{"compound": "thulium actinium tungsten oxide TmAcWO6", "space_group": "P312", "system": "tungsten antisite on the thulium site (W_Tm)", "method": "hybrid DFT (HSE06)", "remark": "4f levels left out", "acceptor ionization energy (-/0) [eV]": 4.17, "charge-state transition level (-/0) under the CBM [eV]": 0.51, "charge-state transition level (2-/-) referenced to the VBM [eV]": 4.35, "charge-state transition level (2-/-) under the CBM [eV]": 0.33}